cubic Mo(100) on cubic CsH(100) by r2SCAN+rVV10 => shortest interatomic distance across the interface 1.99 Å, interface dipole barrier 3.50 eV